Computed values

- iridarsenite (IrAs2) (P21/c): r²SCAN vibrational free energy at 50 K 37 meV per atom, vibrational free energy at 100 K 35 meV per atom, vibrational free energy at 200 K 20 meV per atom, vibrational free energy at 298 K -4 meV per atom, vibrational free energy at 600 K -122 meV per atom, vibrational free energy at 1000 K -337 meV per atom
- TlCuPO4 (C2/c): r²SCAN vibrational free energy at 50 K 75 meV per atom, vibrational free energy at 100 K 72 meV per atom, vibrational free energy at 200 K 58 meV per atom, vibrational free energy at 298 K 37 meV per atom, vibrational free energy at 600 K -62 meV per atom, vibrational free energy at 1000 K -246 meV per atom
- ZnMnTe2 (R3m): r²SCAN+rVV10 vibrational free energy at 50 K 22 meV per atom, vibrational free energy at 100 K 15 meV per atom, vibrational free energy at 200 K -11 meV per atom, vibrational free energy at 298 K -50 meV per atom, vibrational free energy at 600 K -211 meV per atom, vibrational free energy at 1000 K -484 meV per atom
- orthorhombic K2Pd3Se4 (#70): r²SCAN+rVV10 vibrational free energy at 50 K 24 meV per atom, vibrational free energy at 100 K 18 meV per atom, vibrational free energy at 200 K -7 meV per atom, vibrational free energy at 298 K -43 meV per atom, vibrational free energy at 600 K -198 meV per atom, vibrational free energy at 1000 K -463 meV per atom
- monoclinic Pb3(AsO4)2 (#14): r²SCAN vibrational free energy at 50 K 58 meV per atom, vibrational free energy at 100 K 54 meV per atom, vibrational free energy at 200 K 37 meV per atom, vibrational free energy at 298 K 11 meV per atom, vibrational free energy at 600 K -103 meV per atom, vibrational free energy at 1000 K -311 meV per atom
- CsBrF4 (Immm): r²SCAN vibrational free energy at 50 K 36 meV per atom, vibrational free energy at 100 K 30 meV per atom, vibrational free energy at 200 K 7 meV per atom, vibrational free energy at 298 K -26 meV per atom, vibrational free energy at 600 K -168 meV per atom, vibrational free energy at 1000 K -414 meV per atom
- RbNdTe2 (R-3m): r²SCAN+rVV10 vibrational free energy at 50 K 15 meV per atom, vibrational free energy at 100 K 6 meV per atom, vibrational free energy at 200 K -26 meV per atom, vibrational free energy at 298 K -70 meV per atom, vibrational free energy at 600 K -251 meV per atom, vibrational free energy at 1000 K -550 meV per atom
- monoclinic C5H12ClNO2 (#4): r²SCAN+rVV10 vibrational free energy at 50 K 233 meV per atom, vibrational free energy at 100 K 231 meV per atom, vibrational free energy at 200 K 225 meV per atom, vibrational free energy at 298 K 216 meV per atom, vibrational free energy at 600 K 170 meV per atom, vibrational free energy at 1000 K 74 meV per atom
- tetragonal AgScTe2 (#113): r²SCAN+rVV10 vibrational free energy at 50 K 20 meV per atom, vibrational free energy at 100 K 13 meV per atom, vibrational free energy at 200 K -15 meV per atom, vibrational free energy at 298 K -55 meV per atom, vibrational free energy at 600 K -221 meV per atom, vibrational free energy at 1000 K -501 meV per atom
- tetragonal Rb2HfBrCl5 (#107): r²SCAN+rVV10 vibrational free energy at 50 K 22 meV per atom, vibrational free energy at 100 K 15 meV per atom, vibrational free energy at 200 K -14 meV per atom, vibrational free energy at 298 K -54 meV per atom, vibrational free energy at 600 K -221 meV per atom, vibrational free energy at 1000 K -501 meV per atom
- cubic TiCoBi (#216): r²SCAN vibrational free energy at 50 K 34 meV per atom, vibrational free energy at 100 K 30 meV per atom, vibrational free energy at 200 K 13 meV per atom, vibrational free energy at 298 K -15 meV per atom, vibrational free energy at 600 K -142 meV per atom, vibrational free energy at 1000 K -371 meV per atom
- Gd3CuSiS7 (P63): r²SCAN vibrational free energy at 50 K 40 meV per atom, vibrational free energy at 100 K 37 meV per atom, vibrational free energy at 200 K 21 meV per atom, vibrational free energy at 298 K -5 meV per atom, vibrational free energy at 600 K -126 meV per atom, vibrational free energy at 1000 K -344 meV per atom